First-principles data

r2SCAN+rVV10 gives Ga3AsS3 in No. 31 a magnetic moment of 0.00 μB/atom.
r2SCAN with the coupling to phonons gives AlMo2Si3 in No. 151 (spin-orbit: if heavy) a Sommerfeld coefficient γ in r2SCAN, with any correction for spin-orbit coupling of 4.84 mJ/(mol K²).
r2SCAN+rVV10 with HSE06 band edges predicts that SnF4 (001) on a ZnSe (100) substrate has a valence offset (film less substrate) of -5.57 eV and a conduction offset (film less substrate) of -2.36 eV.
HSE06 hybrid DFT gives the (111) surface of Ca2BiO4 in Fd-3m (ending in 2.5 O (out of 4 O) over 3 Ca, from the bulk band edges) a surface ionization energy of 6.52 eV.
r2SCAN+rVV10 predicts that Cr (110) on a Sr-terminated SrHfO3 (010) substrate (remark: this method failed a lab check: a work of adhesion's change between two substrates) has a work of separation of 1.12 J/m², a work of adhesion (at most twice the metal's surface energy) of 1.12 J/m² and a contact angle of 130 degrees.
r2SCAN with HSE06 band edges gives Al on Mg's site in Mg3BiN in Pm-3m a transition level above valence band (+1/0) of 1.26 eV and a transition level below conduction band (+1/0) of 0.00 eV.
HISS predicts that PbCdSnS3 in P3m1 has a volume of 23.6 Å³/atom.
DFT-LDA predicts that Sc2GaF9 in P-3m1 (-3.6% uniaxial strain along [0001]) (remark: doubtful) has a hole mass (harmonic mean over directions) of 3.003 m_e.
r2SCAN meta-GGA predicts that SnZn2Se4 in No. 82 has a lattice constant a of 5.626 Å and a lattice constant c of 11.35 Å.
HSE06 hybrid DFT predicts that carbon dioxide in No. 9 (remark: doubtful: it includes the strain energy of another functional's geometry) has a formation energy of -0.88 eV/atom.
r2SCAN meta-GGA gives the Pt2LaB(10-10) surface in No. 180 a surface energy of 1.39 J/m2.
HSE06 hybrid DFT predicts that Zr12Li2O25 in No. 1 has an electronic permittivity of 3.42, a lowest optical vibration at Γ of 30 cm⁻¹ and a highest vibration at Γ, with the longitudinal shift of 944 cm⁻¹.
PET-OMat-S (machine-learned potential) predicts that AuNi2MgN in No. 123 has a formation energy of -0.24 eV/atom.
r2SCAN meta-GGA gives AuFr in No. 225 an electronic permittivity by r2SCAN of 4.08.
r2SCAN+rVV10 gives Ba2Cd2O2SeS in P3m1 an energy above hull of 2 meV/atom, a cohesive energy of 4.23 eV/atom and a density of 5.50 g/cm³.
DFT (PBEsol) predicts that CaAg2SiSe4 in I-42m has a volume of 23.2 Å³/atom.
r2SCAN meta-GGA gives Pt5MnSi in No. 123 a bulk modulus of 223 GPa.
r2SCAN meta-GGA predicts that Sn3GaBa2 in No. 25 has a wavelength (dip in reflectance) of 470 nm and a reflectance (dip in reflectance) of 40 %.
DFT (PBEsol) gives C15 ScAl2 in Fd-3m a density of states within about 0.4 eV of the Fermi level of 0.566 states/eV per atom, a shear modulus (Hill average) of 73.60 GPa, a Young's modulus (Hill average) of 174.6 GPa, an elastic constant C11 of 199.3 GPa, an elastic constant C12 of 39.45 GPa and an elastic constant C44 of 69.65 GPa.
r2SCAN meta-GGA gives Pd6MnTa in No. 123 a shear modulus of 85.6 GPa, a Young's modulus of 223 GPa, a Poisson ratio of 0.30, a density of 12.1 g/cm³, a hydrostatic bulk modulus of 187 GPa and a universal anisotropy index of 0.47.
r2SCAN meta-GGA predicts that GaZn7Ca2 in No. 115 has a unscreened plasma energy of free electrons of 6.48 eV, a least unscreened plasma energy over polarisations of 5.63 eV, a lowest plasmon of 12.16 eV, a plasmonic quality −ε1/ε2 at 633 nm of 0.86, a sunlight absorbed by an opaque piece of 26 % and a daylight through a 10 nm film of 28 %.
r2SCAN meta-GGA predicts that Ga12Ni2Mg5 in No. 65 has a states at the Fermi level per eV per atom of its element (Ni 3d) of 0.43, a states at the Fermi level per eV per atom of its element (Ga 4s) of 0.074 and a states at the Fermi level per eV per atom of its element (Ga 4p) of 0.27.
r2SCAN meta-GGA gives RuV7 in No. 229 a unscreened plasma energy of free electrons of 6.03 eV, a lowest plasmon of 10.65 eV, a sunlight absorbed by an opaque piece of 35 %, a daylight through a 10 nm film of 15 % and a mean interband ε2 from 800 to 2500 nm of 34.
PET-OMat-S (machine-learned potential) gives Al2Cr3HfC2 in No. 156 a formation energy of -0.27 eV/atom.
r2SCAN+rVV10 and HSE06 gives MnMg3Se4 in No. 31 an electronic permittivity of 4.49, an ionic permittivity of 2.45, a refractive index of 2.12, a birefringence of 0.028, a reflectance below the gap of 0.129 and an electronic polarisability of 26.5 Å³ per formula unit.
HSE06 hybrid DFT predicts that ZrCu2Ga in Fm-3m (-2.25% uniaxial strain along [111], other dimensions held) has a lowest optical phonon at the zone centre (negative if imaginary) of 146.1 cm⁻¹.
r2SCAN+rVV10 predicts that NaSr2LaSe4 in P2/m has a formation energy of -2.18 eV/atom.
HSE06 hybrid DFT predicts that NaCl-type gallium telluride has a density of states within about 0.4 eV of the Fermi level of 0.388 states/eV per atom.
r2SCAN+rVV10 predicts that Cd2MgCs2Te4 in No. 12 has a volume of 36.0 Å³/atom.
r2SCAN+rVV10 gives Al3YSe6 in No. 10 a calculated band gap of 2.13 eV.
r2SCAN+D4 predicts that CdNa2Cl4 in No. 65 has a lowest optical phonon at the zone centre (negative if imaginary) of 65.61 cm⁻¹, a mean electronic relative permittivity of 2.646 and a long-wavelength refractive index (mean over directions) of 1.627.
r2SCAN+U gives Suzuki-type CoLi6Cl8 (remark: without LO-TO splitting) a highest zone-center phonon of 402 cm-1.